{"formula": "neodymium(III) telluride (Nd2Te3)", "sg": "Pnma", "case": "(101) surface, terminated by Te over Te and Te", "xc": "r²SCAN+rVV10", "E_surf [J m-2]": 0.64}